Q: What does r2SCAN meta-GGA give for CdIn4Sb4S in R3m?
A: The unit-cell volume (hexagonal axes, Z = 3) is 1003 Å³.

Q: What does r2SCAN meta-GGA give for HfCo6Be6 in C2/m?
A: The unit-cell volume is 263.1 Å³, the number of atoms in the cell is 26 and the volume per atom is 10.12 Å³.

Q: What does DFT (PBEsol) give for SrAl2TiO6 in R32?
A: The unit-cell volume (hexagonal axes, 30 atoms) is 303.1 Å³ and the volume per atom is 10.10 Å³.

Q: What does r2SCAN meta-GGA give for MgVPt6 in Fm-3m?
A: The unit-cell volume is 476.5 Å³ and the number of formula units Z is 4.

Task: estimate the r2SCAN meta-GGA result for GdB2C in P4_2/mbc.
Answer: unit-cell volume 354.2 Å³ and number of atoms in the cell 32

Task: estimate the CHGNet 0.3.0 (machine-learned potential) result for NaAgTiWO6 in R3.
Answer: unit-cell volume (hexagonal axes) 357.0 Å³ and number of formula units Z 3

Q: What does r2SCAN meta-GGA give for NiAuSn in I4/mmm?
A: The unit-cell volume is 207.7 Å³ and the number of formula units Z is 4.

Task: estimate the GFN1-xTB (tight binding) result for RuCo2NiSi8 in R3m.
Answer: unit-cell volume (hexagonal axes) 526.9 Å³ and number of formula units Z 3

Q: What does DFT (PBEsol) give for Sr2ZnAsSb in Cmc21?
A: The unit-cell volume is 583.3 Å³ and the number of formula units Z is 4.

Q: What does optB86b-vdW give for fcc palladium monohydride?
A: The unit-cell volume is 69.20 Å³ and the number of formula units Z is 4.

Task: estimate the r2SCAN meta-GGA result for LiCaZnSiC6 in Cm.
Answer: unit-cell volume 258.2 Å³ and number of formula units Z 2

Q: What does r2SCAN+rVV10 give for Ba3O2 in I4_1md?
A: The unit-cell volume (Z = 4) is 728.2 Å³.

Task: estimate the DFT (PBE) result for Ba2InSbO6 in R-3.
Answer: unit-cell volume (hexagonal axes, 30 atoms) 442.0 Å³

Task: estimate the DFT (PBEsol) result for Nb4V3 in P6/mmm.
Answer: unit-cell volume (7 atoms) 110.7 Å³ and volume per atom 15.81 Å³

Q: What does PET-MAD-S 1.6 (machine-learned potential) give for LaPt2GeAs in Pmm2?
A: The unit-cell volume is 196.1 Å³, the number of atoms in the cell is 10 and the volume per atom is 19.61 Å³.

Q: What does DFT (PBE) give for CdPbS2 in P4/mmm?
A: The unit-cell volume (4 atoms) is 87.90 Å³.

Task: estimate the DFT (PBE) result for W3Al in Pm-3n.
Answer: unit-cell volume (Z = 2) 125.8 Å³

Task: estimate the r2SCAN meta-GGA result for Zn32Ta15SbO72 in P3.
Answer: unit-cell volume 1312 Å³, number of formula units Z 1 and volume per atom 10.93 Å³

Q: What does PBE+D3 give for InTe (indium(II) telluride) in R3m (remark: doubtful)?
A: The unit-cell volume (hexagonal axes, 12 atoms) is 439.9 Å³.

Q: What does r2SCAN meta-GGA give for Sc4TiTa3N8 in R-3m?
A: The unit-cell volume (hexagonal axes, 48 atoms) is 514.1 Å³.

Task: estimate the r2SCAN meta-GGA result for double perovskite CaHe2ZrF6.
Answer: unit-cell volume 622.5 Å³ and number of atoms in the cell 40

Task: estimate the DFT (PBEsol) result for W9O22N2 in Cmmm.
Answer: unit-cell volume 879.8 Å³ and number of atoms in the cell 66

Q: What does SevenNet-l3i5 (machine-learned potential) give for MoRh4 in I4/m?
A: The unit-cell volume is 145.5 Å³ and the number of atoms in the cell is 10.

Task: estimate the SevenNet-0+D3(BJ) (machine-learned potential) result for Ga2BAs2Sb in Imm2.
Answer: unit-cell volume 245.3 Å³ and number of atoms in the cell 12

Task: estimate the DFT (PBEsol) result for FrCsAgAlCl6 in F-43m.
Answer: unit-cell volume 1039 Å³, number of atoms in the cell 40 and volume per atom 25.97 Å³

Q: What does r2SCAN meta-GGA give for Na3POS3 in Cmc21?
A: The unit-cell volume (32 atoms) is 648.0 Å³.

Task: estimate the r2SCAN+rVV10 result for LaBiOSe2 in P4/nmm.
Answer: unit-cell volume (10 atoms) 249.0 Å³

Task: estimate the PET-MAD-S 1.6 (machine-learned potential) result for Rb3KSe2 in P-4m2.
Answer: unit-cell volume 251.2 Å³ and number of atoms in the cell 6

Task: estimate the rVV10 result for SiSSe in C2/m.
Answer: unit-cell volume 316.2 Å³ and number of formula units Z 4

Q: What does r2SCAN meta-GGA give for Li2AuF5 in P4/ncc?
A: The unit-cell volume (32 atoms) is 455.0 Å³.

Task: estimate the DFT (PBE) result for V7Cr3Si6 in P-62m.
Answer: unit-cell volume 208.6 Å³ and number of atoms in the cell 16

Task: estimate the PET-OMAD-S (machine-learned potential) result for CaMgRh2N2 in P4/mmm.
Answer: unit-cell volume (Z = 1) 82.70 Å³